DFT results

Crystal, Symmetry, System, Functional, "S (undoped, T = 600 K, τ⁻¹ ∝ DOS) [μV/K]"
RhBiTe, "P2_13, No. 198", "temperature: 600, bands: hse06", "Boltzmann transport with scattering in proportion to the density of states (r2SCAN's bands fitted to HSE06's, without spin-orbit coupling)", 213